First-principles data

GaPSe3S in P1, triclinic by r2SCAN+rVV10 (remark: without LO-TO splitting) -> maximum zone-center phonon frequency (no LO-TO splitting) 510 1/cm
ordered TlGa0.5Al0.5S2 in I-4, tetragonal by HSE06 hybrid DFT -> calculated Eg^dir 3.20 eV, calculated band-gap energy (incl. SOC) 2.44 eV, calculated minimum direct band gap with spin-orbit coupling 2.79 eV
Cu6LaBa2 in P6/mmm, hexagonal by r2SCAN meta-GGA -> principal component of the electric field gradient at the barium site -1.06 ×10²¹ V/m², (Vxx − Vyy)/Vzz at the Ba site 0.00, absolute value of eQV_zz/h at the barium nucleus 6.04 MHz, highest nuclear quadrupole resonance frequency of barium 3.02 MHz, principal component of the electric field gradient at the lanthanum site -8.17 ×10²¹ V/m², (Vxx − Vyy)/Vzz at the La site 0.00
orthorhombic Ni2SrP2(103), non-spin-polarized by r2SCAN meta-GGA -> specific surface energy 0.76 J m-2